DFT (r2SCAN) predicts that Ca2Pt3Ge4 in Cmce has a volume of 18.2 Å³/atom.
derived from HSE06 and from an estimate of the branch point (r2SCAN+rVV10) predicts that Ge8Te7Se in R3m has an E_BP − E_CBM (shifted) of -0.869 eV.
HSE06 + SOC predicts that conduction electrons in SrSnGeO5 in C2/c has a Seebeck coefficient at 600 K and a carrier concentration of 1e+18 cm⁻³ of -448 uV/K, a Seebeck coefficient at 600 K and a carrier concentration of 1e+19 cm⁻³ of -254 uV/K and a Seebeck coefficient at 600 K and a carrier concentration of 1e+20 cm⁻³ of -94 uV/K.
DFT (r2SCAN) predicts that the (11-21) TaCrSi surface in P-62m (terminated by 2 Si over 2 Ta) has a vacuum work function of 4.64 eV.
r2SCAN+rVV10 gives Ba10N5ICl4 in R-3m a NN Ba–N separation of 2.78 Å, a NN Ba–Cl separation of 3.31 Å and a NN Ba–I separation of 3.61 Å.
SevenNet-0 (machine-learned potential) predicts that InSbO2 in P63/mmc has a min. optical phonon freq. at Γ (imag. as negative) of -101.2 1/cm.
DFT (r2SCAN) gives LaY in Pmmn a volume of 35.4 Å³/atom.
r2SCAN+DMFT at 600 K with a fixed double counting, paramagnetic, with an assumed rate for phonons predicts that MnCo3Ge2 in Pmma (double counting: fixed, bands: r2scan, kelvin: 600) has a ρ(T = 600 K) calculated within DMFT of 122 uOhm cm and a DFT+DMFT thermopower S(600 K) of 2.6 uV/K.
DFT (r2SCAN) gives Ba12SrCa3Ru8O36 in P-3m1 an E above hull of 0.0 meV/atom, an E_coh of 5.45 eV/atom and a ρ of 6.00 g/cm3.
DFT (PBEsol) gives Au2AsBi in I-42d (in the Tl2AsBi lattice) a mean density of states in a window of roughly ±0.2 eV centred on E_F of 0.830 states/eV per atom.
HISS gives HfVSn2O8 in Immm an electron effective mass m* of 3.04 m_e.
HSE12s predicts that VCrB2 in Amm2 has a min. optical phonon freq. at Γ (imag. as negative) of 288.1 1/cm.
DFT (r2SCAN) predicts that V5Al2C3 in R-3m has an avg. Bader vol. (V) of 9.7 Å³, an avg. Bader vol. (Al) of 16.6 Å³ and an avg. Bader vol. (C) of 10.4 Å³.
DFT (r2SCAN) gives Na5Bi(P2O7)2 in P-1 an E_f of -2.34 eV/atom.
DFT (r2SCAN) predicts that AgMg2InS4 in I-42m (remark: without LO-TO splitting) has a highest Γ-point phonon frequency of 344 1/cm.
DFT (r2SCAN) predicts that amorphous W76Al18Mg6 (remark: a learned potential made the glass) has a mass density of 14.843 g/cm3, an average coordination number Z of 12.588, an average bond distance of 2.859 Å and an E_form of 0.312 eV/atom.
DFT (r2SCAN) gives Sr3Al2TiO9 in P-3m1 a d ln M/d ln V of 0.39 and a bulk modulus of elasticity of 173 GPa.
r2SCAN with HSE06 band edges gives Cd on K's site in KH in Fm-3m (remark: further charges may be stable) a zero-phonon line for hole capture in charge state -1 of 2.92 eV, a Franck-Condon shift d_FC for capture of a hole by a center of charge -1 of 1.52 eV, a mean phonon energy ħω for hole capture at q = -1 of 54 meV, a classical barrier for nonradiative hole capture in charge state -1 of 0.32 eV, a free-to-bound emission peak (radiative hole capture, initial q = -1) of 1.39 eV and an emission FWHM at 300 K for hole capture in charge state -1 of 0.76 eV.
WC predicts that Sr2AuP in Fm-3m has a harmonic mean of the directional hole effective masses of 0.168 m_e.
WC gives Ti2InAl in I-4m2 a volume of 17.4 Å³/atom.
r2SCAN+rVV10 shifted to the HSE06 gap predicts that Sn(SCN)F in Pnma has a n_∞ of 2.06, an ε_∞ of 4.26, a real refractive index (589 nm) of 2.16, a birefringence Δn at long wavelengths of 0.308, a Δn(589 nm) of 0.356 and an Abbe's number of 15.
HSE06 + SOC predicts that conduction electrons in Sr6N2Te3 in I4/mmm has a Seebeck coefficient at 300 K and a carrier concentration of 1e+18 cm⁻³ of -496 uV/K, a Seebeck coefficient at 300 K and a carrier concentration of 1e+19 cm⁻³ of -304 uV/K, a Seebeck coefficient at 300 K and a carrier concentration of 1e+20 cm⁻³ of -140 uV/K and a Seebeck coefficient at 300 K and a carrier concentration of 1e+21 cm⁻³ of -23 uV/K.
DFT (r2SCAN) gives LaAg2F6 in C2/m (remark: elastically unstable) a 44 component of the elastic stiffness tensor in Voigt notation of 12.7 GPa, a 55 component of the elastic stiffness tensor in Voigt notation of 15.5 GPa, a 66 component of the elastic stiffness tensor in Voigt notation of -1.7 GPa, a 15 component of the elastic stiffness tensor in Voigt notation of 3.3 GPa, a 25 component of the elastic stiffness tensor in Voigt notation of 7.9 GPa and a 35 component of the elastic stiffness tensor in Voigt notation of 7.6 GPa.
DFT (r2SCAN) predicts that Mg2SnF6 in P-31m (at T = 300 K) has a κ_L along a in a single 100 nm grain of 2.4 W/m·K, a lattice thermal conductivity κ_L of an individual 100 nm crystallite along the b axis of 2.4 W/m·K and a κ_L ∥ c (within one 100 nm grain) of 1.8 W/m·K.